Simulation summary

1. As1 Hf6 Sn2 (P-62m): r²SCAN wavelength of the dip in reflectivity 400 nm, reflectivity at the bottom of the spectral dip 40 %
2. Cu3VTe3S (R3m), V vacancy, in the growth that favours it most: r²SCAN with HSE06 band edges defect formation energy of the -2 charge state for EF at the valence band edge 3.32 eV, defect formation energy of the -3 charge state for EF at the valence band edge 4.51 eV, defect formation energy of the -4 charge state for EF at the valence band edge 6.04 eV